Task: estimate the r2SCAN+U+rVV10 result for Ni5CoBr12 (No. 12).
Answer: energy above the convex hull 0.0 meV atom⁻¹ and ρ_calc 5.07 g cm⁻³

Task: estimate the r2SCAN result for Y2Si4CN6 (No. 14).
Answer: stiffness coefficient c44 109 GPa, stiffness coefficient c55 122 GPa, stiffness coefficient c66 100 GPa, stiffness coefficient c15 -10.9 GPa, stiffness coefficient c25 19.8 GPa and stiffness coefficient c35 1.4 GPa

Task: estimate the PBEsol result for Cd2Ag3 (No. 71) (uniaxial strain ε = -3% along [001]).
Answer: lowest optical-branch frequency at the BZ center (negative for an imaginary mode) 48.00 cm⁻¹

Q: What does r2SCAN+SOC give for p-type carriers in LiCaN (No. 62)?
A: The (S²σ/τ)_max at T = 300 K is 17 ×10¹⁰ W/(m K² s), the (S²σ/τ)_max at T = 600 K is 33 ×10¹⁰ W/(m K² s) and the (S²σ/τ)_max at T = 900 K is 35 ×10¹⁰ W/(m K² s).

Task: estimate the r2SCAN result for ScPd4Ga3 (No. 166).
Answer: imaginary part of the interband dielectric function at 0.5 eV 88, imaginary part of the interband dielectric function at 0.75 eV 34, imaginary part of the interband dielectric function at 1 eV 20, imaginary part of the interband dielectric function at 1.25 eV 17, imaginary part of the interband dielectric function at 1.5 eV 14 and imaginary part of the interband dielectric function at 2 eV 13

Task: estimate the r2SCAN result for Y3GaAlN5 (No. 160).
Answer: ρ_calc 4.731 g cm⁻³, mean nearest-neighbor separation 2.074 Å, unit-cell parameter a 3.481 Å, c-axis lattice parameter 43.51 Å and avg. NN distance at the Y site (4 neighbors) 2.223 Å

Task: estimate the r2SCAN+U result for CeB2O4F (No. 61).
Answer: onset of opposite-spin states below the top of the valence band 2.95 eV and opposite-spin conduction band edge above the CBM 0.84 eV

Q: What does HSE06 with spin-orbit coupling where it matters, at 300 K give for Al2GeSe (Pmc21)?
A: The density of states effective mass of holes calculated with the HSE06 hybrid functional is 1.19 m_0.

Task: estimate the r2SCAN result for Ca2TiO4 (Pnma).
Answer: average volume of calcium atoms by Bader partitioning 12.2 Å³, average volume of titanium atoms by Bader partitioning 8.5 Å³ and average volume of oxygen atoms by Bader partitioning 17.6 Å³

Q: What does r2SCAN give for CaNi6Cu6 (No. 71)?
A: The hyperbolic spectral bandwidth Δ(ħω) is 0.00 eV and the ⟨ε2^inter⟩ (800–2500 nm) is 42.

Task: estimate the r2SCAN+rVV10 result for Pt2S3 (R-3m) (at 300 K) (remark: metallic, and in good metals electrons carry most of the heat; the lattice part leaves out scattering by electrons, so may be too high).
Answer: κph 47 W/(m·K), lattice thermal conductivity without isotope scattering 49 W/(m·K), lattice thermal conductivity at a crystallite size of 100 nm 19 W/(m·K), phonon thermal diffusivity Dph 23 mm²/s, ρc_v 2.04 MJ/(m³ K) and anharmonic phonon line width in % of frequency (heat-capacity-weighted average) 0.35

Task: estimate the r2SCAN result for TeO3 (R-3c) (at 4 GPa).
Answer: Voigt–Reuss–Hill shear modulus 122.6 GPa, Young's modulus (Voigt–Reuss–Hill average) 282.1 GPa, elastic stiffness constant C11 258.5 GPa, elastic stiffness constant C12 -4.10 GPa, elastic stiffness constant C13 111.9 GPa and elastic stiffness constant C33 332.2 GPa